mBEEF predicts that Zr$_{4}$NiCu [I422, tetragonal] has a ΔE$_{f}$ of -0.2 eV per atom.